Formula, Symmetry, Theory, Remark, Result
CdI2-type NiTe2, -, vdW-DF-cx, -, volume of the conventional unit cell 66.21 Å³; number of atoms in the cell 3; volume per atom 22.07 Å³
triclinic Cu2Hg2Cd2In2SnS9, P1, r²SCAN+rVV10, -, volume of the conventional unit cell (72 atoms) 1691 Å³
IrSbTe, P213, r²SCAN+D4, -, volume of the conventional unit cell 265.2 Å³; number of atoms in the cell 12
NbTa, Cmmm, MACE-MPA-0 (machine-learned potential), -, volume of the conventional unit cell 73.28 Å³; number of formula units Z 2
monoclinic Cu4C4N4TeSeS2, Cm, HSE06, -, volume of the conventional unit cell 642.8 Å³; number of formula units Z 2
tetragonal BiScAl2O6, I-42m, PBEsol, -, volume of the conventional unit cell 201.3 Å³; number of atoms in the cell 20
tetragonal Sn3GeO8, I-42m, PBEsol, -, volume of the conventional unit cell 260.8 Å³; number of formula units Z 2
Sc6Ni2PdZn3, Cmmm, MACE-MPA-0 (machine-learned potential), -, volume of the conventional unit cell 423.6 Å³; number of atoms in the cell 24
monoclinic MgCd3S2Se2, Pm, HSE06, -, volume of the conventional unit cell 212.0 Å³; number of atoms in the cell 8
CdXe2Br2, P-3m1, rev-vdW-DF2, -, volume of the conventional unit cell 195.3 Å³; number of atoms in the cell 5
cubic Mg3Ca, Pm-3m, rMS-RPBEl, -, volume of the conventional unit cell 112.9 Å³; number of atoms in the cell 4; volume per atom 28.24 Å³
Pt4Se7Te, Cm, r²SCAN+rVV10, doubtful: it relaxed to a cell whose proportions differ from the given one's by over 8%, volume of the conventional unit cell 519.4 Å³; number of formula units Z 2; volume per atom 21.64 Å³
orthorhombic Ca2Pd2Si, Immm, PET-OMAD-S (machine-learned potential), -, volume of the conventional unit cell (10 atoms) 202.6 Å³
triclinic RbWMoBr7, P1, r²SCAN+rVV10, -, volume of the conventional unit cell 283.2 Å³; number of atoms in the cell 10
monoclinic KSc2AgO4, C2/m, PBEsol, -, volume of the conventional unit cell (Z = 2) 210.2 Å³
NbO2, P-4, PBEsol, -, volume of the conventional unit cell 1089 Å³; number of formula units Z 24